DFT results

We ran DFT (r2SCAN) on Ba<sub>2</sub>Zn<sub>4</sub>InSi<sub>3</sub> (space group P-4m2, #115) and found that its L* value is 76, its CIELAB red-green coordinate a* is 1, its color parameter b* is -5 and its C* (CIELAB color) is 5.

When Cu3Au-type MnPt<sub>3</sub> (+1.6% biaxial strain parallel to (110), zero out-of-plane strain) is calculated with WC, the density of states within about 0.2 eV of the Fermi energy is 0.838 states/eV per atom, the average v<sub>F</sub> is 4.001 10⁵ m/s, the spin polarisation in the vicinity of the Fermi level is 21.74 % and the maximum atom-resolved spin moment is 3.841 μB. In the lab, unstrained MnPt3 (Cu3Au type, Pm-3m) shows an ordered moment of 3.64 μB (for Mn, ordered state).

When Rb2KCu3Bi2 (space group R-3m) is calculated with r2SCAN50, the theoretical smallest valence-to-conduction band gap at the same k-point is 3.863 eV.

When Sc2TaPt9 (space group P4/mmm) is calculated with DFT (r2SCAN), the Re ε<sub>r</sub> at 633 nm wavelength is 21 and the imaginary dielectric function ε<sub>2</sub>(633 nm) is 29.